{"formula": "defect chalcopyrite Al2Se4Zn", "xc": "r²SCAN", "ion-clamped dielectric constant (r²SCAN)": 5.63}
{"formula": "vanadium rhenium boride VReB2", "sg": "P21/c", "xc": "GGA-PBE", "formation enthalpy [eV/atom]": -0.58}